Simulation summary

1. stannite Cu2CdSnS4 (space group I-42m), Sn on Cu's site: r2SCAN with HSE06 band edges (remark: further charges may be stable) emission width at 300 K (electron capture at charge +2) 0.34 eV